First-principles data

Within r²SCAN + SOC, tetragonal I4 Rb1 Sn1 Tl1 (space group I4mm, tetragonal) is found to have a valence-band spin splitting of 7 meV, a conduction-band spin splitting of 6 meV and a conduction-band spin-splitting constant α of 0.54 eV Å.
Within r²SCAN + SOC, monoclinic Be1 O2 Rb2 (space group P2_1/c, monoclinic) is found to have a valence-band spin splitting of 0.00 meV, a valence-band spin-splitting constant of 0.00 eV Å, a conduction-band spin splitting of 0.00 meV and a conduction-band spin-splitting constant α of 0.00 eV Å.
LiBa2TcN4 (space group P21/m) was studied in r²SCAN + SOC, where its valence-band spin splitting equals 0.00 meV, its valence-band spin-splitting constant equals 0.00 eV Å, its conduction-band spin splitting equals 0.00 meV and its conduction-band spin-splitting constant α equals 0.00 eV Å.
Within r²SCAN + SOC, trigonal Ba5 H2 O6 (space group P-3m1, trigonal) is found to have a valence-band spin splitting of 0.00 meV, a valence-band spin-splitting constant of 0.00 eV Å, a conduction-band spin splitting of 0.00 meV and a conduction-band spin-splitting constant α of 0.00 eV Å.
Within r²SCAN + SOC, monoclinic Cu10 S13 Te4 (space group Cm, monoclinic) is found to have a valence-band spin splitting of 0.00 meV, a valence-band spin-splitting constant of 0.07 eV Å, a conduction-band spin splitting of 5 meV and a conduction-band spin-splitting constant α of 0.09 eV Å.
monoclinic Br1 I1 Se2 (space group C2/c, monoclinic) was studied in r²SCAN + SOC, where its valence-band spin splitting equals 0.00 meV, its valence-band spin-splitting constant equals 0.00 eV Å, its conduction-band spin splitting equals 0.00 meV and its conduction-band spin-splitting constant α equals 0.00 eV Å.
Within r²SCAN + SOC, orthorhombic As1 Mo1 O6 Rb1 (space group Fddd, orthorhombic) is found to have a valence-band spin splitting of 0.00 meV, a valence-band spin-splitting constant of 0.00 eV Å, a conduction-band spin splitting of 0.00 meV and a conduction-band spin-splitting constant α of 0.00 eV Å.
Within r²SCAN + SOC, hexagonal Mo1 S4 Se4 W3 (space group P-6m2, hexagonal) is found to have a valence-band spin splitting of 440 meV and a conduction-band spin splitting of 3 meV.
orthorhombic chlorate of potash (space group Pnma, orthorhombic) was studied in r²SCAN + SOC, where its valence-band spin splitting equals 0.00 meV, its valence-band spin-splitting constant equals 0.00 eV Å, its conduction-band spin splitting equals 0.00 meV and its conduction-band spin-splitting constant α equals 0.00 eV Å.
monoclinic Hf1 Sr1 Te3 (space group C2/m, monoclinic) was studied in r²SCAN + SOC, where its valence-band spin splitting equals 0.00 meV, its valence-band spin-splitting constant equals 0.00 eV Å, its conduction-band spin splitting equals 0.00 meV and its conduction-band spin-splitting constant α equals 0.00 eV Å.
Within r²SCAN + SOC, monoclinic Br2 Cl1 In1 (space group C2, monoclinic) is found to have a valence-band spin splitting of 18 meV, a valence-band spin-splitting constant of 0.08 eV Å, a conduction-band spin splitting of 0.00 meV and a conduction-band spin-splitting constant α of 0.08 eV Å.
rhombohedral Fr1 La1 S2 (space group R-3m, rhombohedral) was studied in r²SCAN + SOC, where its valence-band spin splitting equals 0.00 meV, its valence-band spin-splitting constant equals 0.00 eV Å, its conduction-band spin splitting equals 0.00 meV and its conduction-band spin-splitting constant α equals 0.00 eV Å.
monoclinic Cs2 Mo3 O10 (space group C2/c, monoclinic) was studied in r²SCAN + SOC, where its valence-band spin splitting equals 0.00 meV, its valence-band spin-splitting constant equals 0.00 eV Å, its conduction-band spin splitting equals 0.00 meV and its conduction-band spin-splitting constant α equals 0.00 eV Å.
trigonal As2 Ce1 K2 O6 (space group P-3m1, trigonal) was studied in r²SCAN + SOC, where its valence-band spin splitting equals 0.00 meV, its valence-band spin-splitting constant equals 0.00 eV Å, its conduction-band spin splitting equals 0.00 meV and its conduction-band spin-splitting constant α equals 0.00 eV Å.
monoclinic H1 I1 K2 S1 (space group P2_1/m, monoclinic) was studied in r²SCAN + SOC, where its valence-band spin splitting equals 0.00 meV, its valence-band spin-splitting constant equals 0.00 eV Å, its conduction-band spin splitting equals 0.00 meV and its conduction-band spin-splitting constant α equals 0.00 eV Å.
monoclinic As1 Na1 O5 Sn1 (space group C2/c, monoclinic) was studied in r²SCAN + SOC, where its valence-band spin splitting equals 0.00 meV, its valence-band spin-splitting constant equals 0.00 eV Å, its conduction-band spin splitting equals 0.00 meV and its conduction-band spin-splitting constant α equals 0.00 eV Å.
Within r²SCAN + SOC, rhombohedral I1 Se1 Sr1 Tl1 (space group R3m, rhombohedral) is found to have a valence-band spin splitting of 20 meV, a valence-band spin-splitting constant of 0.35 eV Å, a conduction-band spin splitting of 250 meV and a conduction-band spin-splitting constant α of 0.74 eV Å.
rhombohedral As2 Au3 K1 Rb2 (space group R-3m, rhombohedral) was studied in r²SCAN + SOC, where its valence-band spin splitting equals 0.00 meV, its valence-band spin-splitting constant equals 0.00 eV Å, its conduction-band spin splitting equals 0.00 meV and its conduction-band spin-splitting constant α equals 0.00 eV Å.
triclinic C12H12N2O2S2 (space group P-1, triclinic) was studied in r²SCAN + SOC, where its valence-band spin splitting equals 0.00 meV, its valence-band spin-splitting constant equals 0.00 eV Å, its conduction-band spin splitting equals 0.00 meV and its conduction-band spin-splitting constant α equals 0.00 eV Å.
triclinic C8H13NO7 (space group P-1, triclinic) was studied in r²SCAN + SOC, where its valence-band spin splitting equals 0.00 meV, its valence-band spin-splitting constant equals 0.00 eV Å, its conduction-band spin splitting equals 0.00 meV and its conduction-band spin-splitting constant α equals 0.00 eV Å.
monoclinic strontium tellurate (space group P2/c, monoclinic) was studied in r²SCAN + SOC, where its valence-band spin splitting equals 0.00 meV, its valence-band spin-splitting constant equals 0.00 eV Å, its conduction-band spin splitting equals 0.00 meV and its conduction-band spin-splitting constant α equals 0.00 eV Å.
Within r²SCAN + SOC, C14H13BN6ORuS (space group P-1) is found to have a valence-band spin splitting of 0.00 meV, a valence-band spin-splitting constant of 0.00 eV Å, a conduction-band spin splitting of 0.00 meV and a conduction-band spin-splitting constant α of 0.00 eV Å.
Rb5Se3 (space group I4/m) was studied in r²SCAN + SOC, where its valence-band spin splitting equals 0.00 meV, its valence-band spin-splitting constant equals 0.00 eV Å, its conduction-band spin splitting equals 0.00 meV and its conduction-band spin-splitting constant α equals 0.00 eV Å.
Within r²SCAN + SOC, orthorhombic strontium stannate (space group C222_1, orthorhombic) is found to have a valence-band spin splitting of 1 meV and a conduction-band spin splitting of 0.00 meV.